Compound	Space group	System	Functional	Acceptor level (0/-) below E_c [eV]
tetragonal Ag2InGaTe4	I-4, #82	vanadium substituting for Ga	DD-RSH-CAM	0.77